Computed values

1. Sr2Ca2Bi2S (space group I4/mmm): HSE06 hybrid DFT high-frequency dielectric constant 9.01, n 3.00, linear birefringence 0.105, reflectance in the transparent region below the gap 0.250, optical polarizability 40.8 Å³ per formula unit
2. BaCdSbF (space group P4/nmm): HSE06 hybrid DFT high-frequency dielectric constant 7.82, n 2.80, linear birefringence 0.682, reflectance in the transparent region below the gap 0.224, optical polarizability 16.9 Å³ per formula unit
3. Cs3Sb2Br9 (space group P-3m1): r2SCAN and r2SCAN+rVV10 high-frequency dielectric constant 4.27, ionic permittivity 6.73, n 2.07, linear birefringence 0.017, reflectance in the transparent region below the gap 0.121, optical polarizability 63.9 Å³ per formula unit
4. CaGa2P2 (space group P63/mmc): r2SCAN meta-GGA high-frequency dielectric constant 10.4, ionic permittivity 5.72, n 3.23, linear birefringence 0.076, reflectance in the transparent region below the gap 0.277, optical polarizability 18.9 Å³ per formula unit
5. Mg2Nb2O7 (space group C2/m): HSE06 hybrid DFT high-frequency dielectric constant 3.36, n 1.83, linear birefringence 0.112, reflectance in the transparent region below the gap 0.087, optical polarizability 15.6 Å³ per formula unit
6. CuFeAlO4 (space group P21): r2SCAN+U and HSE06 high-frequency dielectric constant 4.47, ionic permittivity 6.35, n 2.11, linear birefringence 0.089, reflectance in the transparent region below the gap 0.128, optical polarizability 8.89 Å³ per formula unit
7. MnScF5 (space group C2/c): r2SCAN+U and HSE06 high-frequency dielectric constant 2.19, n 1.48, linear birefringence 0.038, reflectance in the transparent region below the gap 0.037, optical polarizability 6.71 Å³ per formula unit, maximum polar LO phonon wavenumber 688 cm⁻¹
8. PdV2O6 (space group C2/c): HSE06 hybrid DFT high-frequency dielectric constant 4.97, n 2.23, linear birefringence 0.238, reflectance in the transparent region below the gap 0.145, optical polarizability 17.0 Å³ per formula unit
9. NaCrF4 (space group P21/c): r2SCAN+U and HSE06 high-frequency dielectric constant 2.17, ionic permittivity 3.30, n 1.47, linear birefringence 0.018, reflectance in the transparent region below the gap 0.037, optical polarizability 4.98 Å³ per formula unit
10. BaCaAl4O8 (space group Imm2): r2SCAN meta-GGA high-frequency dielectric constant 2.91, ionic permittivity 6.93, n 1.71, linear birefringence 0.016, reflectance in the transparent region below the gap 0.068, optical polarizability 17.1 Å³ per formula unit
11. cadmium selenite (space group Pnma): HSE06 hybrid DFT high-frequency dielectric constant 3.68, n 1.92, linear birefringence 0.117, reflectance in the transparent region below the gap 0.099, optical polarizability 7.67 Å³ per formula unit
12. Sc2VTe4 (space group Cm): HSE06 hybrid DFT high-frequency dielectric constant 10.5, n 3.24, linear birefringence 0.225, reflectance in the transparent region below the gap 0.279, optical polarizability 34.8 Å³ per formula unit